Calculated properties

(112̄0)-oriented RbCrSe₂ surface in R3̄m, rhombohedral, 7.6 Å film | HSE | magnetic moment 0.75 μB/atom